{"formula": "WZ aluminum arsenide", "xc": "GFN1-xTB (tight binding)", "cell volume (Z = 2) [Å³]": 86.74}
{"formula": "InGa2AlP2As2", "sg": "No. 8", "xc": "GFN1-xTB (tight binding)", "cell volume [Å³]": 370.8, "number of formula units Z": 2, "volume per atom [Å³]": 23.18}
{"formula": "InGaAlP3", "sg": "No. 25", "xc": "PET-OMat-S (machine-learned potential)", "cell volume [Å³]": 271.0, "number of formula units Z": 2, "volume per atom [Å³]": 22.58}
{"formula": "Rb2K2CdP2", "sg": "No. 166", "xc": "PBEsol+D3", "cell volume (hexagonal axes, 21 atoms) [Å³]": 758.0}
{"formula": "Co4NiRh", "sg": "No. 174", "xc": "r2SCAN", "cell volume (Z = 1) [Å³]": 67.62}
{"formula": "Cu3AsSeS3", "sg": "No. 40", "xc": "PBEsol", "cell volume [Å³]": 599.2, "number of atoms in the cell": 32, "volume per atom [Å³]": 18.73}
{"formula": "Zn3CdGa2P2N8", "sg": "No. 1", "xc": "PET-MAD-S 1.6 (machine-learned potential)", "cell volume [Å³]": 176.8, "number of atoms in the cell": 16}
{"formula": "BaCrSe2", "sg": "Pnma", "xc": "PBE", "cell volume (Z = 4) [Å³]": 461.9}